First-principles data

r2SCAN gives La₂PaN₄ in Pbam a conventional cell volume of 233.8 Å³ and a number of atoms in the cell of 14.
r2SCAN predicts that Y₂MoFe₃ in R-3m has a conventional cell volume (hexagonal axes) of 314.1 Å³, a number of atoms in the cell of 18 and a volume per atom of 17.45 Å³.
PBE predicts that Ge₅Sn in I-4m2 has a conventional cell volume of 310.8 Å³ and a number of formula units Z of 2.
r2SCAN+rVV10 predicts that ordered Sb₂Se₂.₆₂₅S₀.₃₇₅ in P-1 has a conventional cell volume (80 atoms) of 2206 Å³.
HSE06 predicts that LiRhS₂ in R-3m has a conventional cell volume (hexagonal axes, Z = 3) of 188.4 Å³.
r2SCAN gives Pt₂PdSi₄ in R-3m a conventional cell volume (hexagonal axes, 21 atoms) of 334.2 Å³.
MS2 gives chalcopyrite AgAlS2 in I-42d a conventional cell volume (Z = 4) of 337.8 Å³.
r2SCAN gives ZrTiTa₂Nb₄Ge₄ in I4mm a conventional cell volume of 417.8 Å³ and a number of formula units Z of 2.